1. potarite (HgPd), spin-orbit: if heavy: Ziman's formula (on r2SCAN's electron-phonon coupling, with PBEsol's spin-orbit correction) relative increase in electron-phonon resistivity with temperature at 300 K in r²SCAN (spin-orbit correction included, if any) 0.343 % per K